At the r2SCAN+rVV10 level, triclinic C9H24CoNP2S (space group No. 2) shows an atomic volume of 9 A^3/atom.

According to r2SCAN+rVV10, monoclinic GaLaSe2 (space group No. 8) has a vib. free energy (50 K) of 23 meV/atom, a vib. free energy (100 K) of 18 meV/atom, a vib. free energy (200 K) of -5 meV/atom, a vib. free energy (298 K) of -41 meV/atom, a vib. free energy (600 K) of -192 meV/atom and a vib. free energy (1000 K) of -453 meV/atom.

At the DFT (r2SCAN) level, monoclinic Ta4Ge (space group No. 11) shows an atomic volume of 17 A^3/atom.

At the DFT (r2SCAN) level, trigonal AlMgYGe2 (space group No. 156) shows an absorptive part ε2 of the interband dielectric function averaged from 800 to 2500 nm of 9.6.

According to DFT (r2SCAN), orthorhombic NbLi3O4 (space group No. 31) (temp. 300 K) has a κL of 13 W/m-K, a lattice thermal conductivity κ_pure of isotopically pure material of 13 W/m-K, a phonon thermal conductivity κph in grains of size 100 nm of 8.0 W/m-K, a lattice thermal diffusivity αL of 4.7 mm²/s, a constant-volume volumetric heat capacity ρc_v of 2.69 MJ/(m³ K) and a heat-capacity-weighted anharmonic phonon linewidth as a percentage of frequency of 1.5.

At the HSE06+SOC level, conduction electrons in rhombohedral CaMg3C4O12 (space group No. 155) shows a Seebeck coefficient at 900 K and a carrier concentration of 1e+18 cm⁻³ of -751 uV/K, a Seebeck coefficient at 900 K and a carrier concentration of 1e+19 cm⁻³ of -553 uV/K, a Seebeck coefficient at 900 K and a carrier concentration of 1e+20 cm⁻³ of -356 uV/K and a Seebeck coefficient at 900 K and a carrier concentration of 1e+21 cm⁻³ of -173 uV/K.

According to DFT (r2SCAN), orthorhombic AlY2Ge2Si (space group No. 62) has an elastic shear modulus of 43 GPa and a modulus of elasticity in tension of 109 GPa.

At the r2SCAN+U level, monoclinic RuCoBiSrO6 (space group No. 7) shows a me* of 2.70 m₀.

According to hybrid DFT (HSE06), a substitutionally disordered alloy of Sr4Hf2.714Ti0.286O10 (space group No. 139) has a calculated band gap Eg of 4.8 eV.

According to DFT (r2SCAN), tetragonal Au2SrO4 (space group No. 88) (temp. 600 K) has a lattice thermal conductivity along the a axis within a single 100 nm grain of 4.4 W/m-K, a lattice thermal conductivity along the b axis within a single 100 nm grain of 4.4 W/m-K and a phonon thermal conductivity in the c direction inside one 100 nm grain of 5.5 W/m-K.

According to DFT (r2SCAN), tetragonal Au2Ti (space group No. 139) (remark: elastically unstable) has a C11 of 167 GPa, a C12 of 189 GPa, a C13 of 121 GPa, a C33 of 273 GPa, a C44 of 76.3 GPa and a C66 of 117 GPa.

At the DFT (r2SCAN) level, double perovskite OsYBa2O6 (temp. 600 K) shows a cubic-to-harmonic force ratio in percent at classical thermal displacements of 22, a percent 4-phonon contribution to τ⁻¹ of heat-carrying phonons of 28 and a percentage of κ_lat carried by phonon coherences of 11.

At the r2SCAN+U level, tetragonal RhFe2Sr3O9 (space group No. 123) shows a DOS at the Fermi level of 0.19 per eV per atom.

At the DFT (r2SCAN) level, Na on β-Ga2O3(100) shows a specific interfacial energy of -2.01 J/m².

At the DFT (r2SCAN) level, orthorhombic Sn2Ni8Ge (space group No. 71) shows a ratio of absorption cross-section to particle volume for a small sphere suspended in water at wavelengths of 400 to 700 nm of 24 μm²/μm³ and a ratio of absorption cross-section to particle volume for a small sphere suspended in water at wavelengths of 700 to 1350 nm of 5.4 μm²/μm³.

According to HSE06 with spin-orbit coupling, trigonal Bi2Pb2Te3Se2 (space group No. 164) has a bandgap calculated using HSE06 with SOC of 0.34 eV, a signed inversion gap at the HSE06 level (positive if normal, negative if inverted) of -0.42 eV and a HSE06 topological band gap of 0.34 eV.

At the r2SCAN+rVV10 level, Fd-3m LiZn(100) on I-42m Cu2ZnSiTe4(001) shows a minimum distance across the interface d_min of 2.44 Å and an interfacial dipole energy of -0.59 eV.

According to r2SCAN shifted to the HSE06 gap, tetragonal CuRb3F5 (space group No. 127) has a refractive index perpendicular to the c axis at 589 nm of 1.45 and a refractive index along the c axis at 589 nm of 1.46.

According to r2SCAN+U, rhombohedral ReU3Cs2O12 (space group No. 166) has a m*_DOS (electrons) of 9.5 m₀, an effective density of states for electrons at T = 300 K of 7.3e+20 per cm³, an energy of the next same-spin conduction band above the lowest conduction band of 0.00 eV, a valence-band hole effective mass of 44 m₀, a hole density-of-states effective mass of 18 m₀ and a valence-band effective DOS at 300 K of 2e+21 per cm³.

According to DFT (r2SCAN), rhombohedral LaSr2SbO6 (space group No. 148) has a √⟨u_c²⟩ of Sr at 298 K of 0.118 Å, a u_rms,⊥c(Sr, 298 K) of 0.096 Å, a √⟨u_c²⟩ of La at 298 K of 0.078 Å, a u_rms,⊥c(La, 298 K) of 0.073 Å, a √⟨u_c²⟩ of Sb at 298 K of 0.062 Å and a u_rms,⊥c(Sb, 298 K) of 0.059 Å.

At the Hartree-Fock level, TlSe-type GaInTe2 shows an atomic volume of 38 A^3/atom.

At the DFT (r2SCAN) level, monoclinic Ga2In4Sr3 (space group No. 12) shows a DOS at the Fermi level of 0.33 per eV per atom.

At the hybrid DFT (HSE06) level, SnZn4Se5 (space group I4/mmm) (at 15 GPa) shows a DOS within ~0.2 eV of EF of 0.150 states/eV per atom.

At the r2SCAN+U shifted to the HSE06 gap level, rhombohedral InFeF6 (space group No. 148) shows a refractive index perpendicular to the c axis at 589 nm of 1.53 and a refractive index along the c axis at 589 nm of 1.54.

At the DFT (r2SCAN) level, tetragonal Rh3Fe2Mn (space group No. 123) shows a ρλ figure of merit along the worst transport axis of 22.3 ×10⁻¹⁶ Ω m² and a current spin polarisation P of 85 %.

According to DFT (r2SCAN), triclinic IrCuF6 (space group No. 2) (temp. 600 K) has a cubic-to-harmonic force ratio in percent at classical thermal displacements of 26, a percent 4-phonon contribution to τ⁻¹ of heat-carrying phonons of 17 and a percentage of κ_lat carried by phonon coherences of 14.

According to DFT (r2SCAN), orthorhombic CuDy2CsS4 (space group No. 63) (remark: 4f levels left out) has a distance to the convex hull of 0.0 meV/atom and a ρ_calc of 5.57 g cm⁻³.

At the DFT (r2SCAN) level, orthorhombic RuCo3Y3 (space group No. 63) shows an yttrium 4d density of states at the Fermi energy per eV per yttrium atom of 0.49, a cobalt 3d density of states at the Fermi energy per eV per cobalt atom of 0.54 and a ruthenium 4d density of states at the Fermi energy per eV per ruthenium atom of 0.59.

According to r2SCAN with HSE06 band edges, lithium incorporated on the magnesium sublattice in corundum-type Ta2Mg4O9 (4d (1/3, 2/3, z) with z = 0.31, growth limit where the defect's ΔHf is lowest) has a formation energy E_f of the defect with charge +1 for a Fermi level at the top of the valence band of 1.46 eV, a formation energy E_f of the defect with charge 0 for a Fermi level at the top of the valence band of 1.68 eV and a formation energy E_f of the defect with charge -1 for a Fermi level at the top of the valence band of 3.12 eV.

According to DFT (r2SCAN), the amorphous SiO2/largely crystalline HfO2 stack with an Y–Mo oxide layer, 75% Y and 25% Mo (remark: a learned potential made the glass) has a ΔVth of -0.419 V, an added stack thickness Δt of 3.052 Å and an energy per cation relative to the crystalline oxide of -0.123 eV.

At the DFT (r2SCAN) level, tetragonal TaSnScO6(110) (space group No. 102) (outermost layer 3 O, subsurface Sc2Sn2Ta2O6, from the bulk band edges) shows a surface ionization potential (IP) of 7.8 eV.

According to r2SCAN+rVV10, 1T-SiTe2(01-13) (outermost layer Te, subsurface Si) has an E_vac − EF of 4.9 eV.